According to r2SCAN+D4, As3PTeS4 [P-1, No. 2] has a density of 3.51 g/cm³.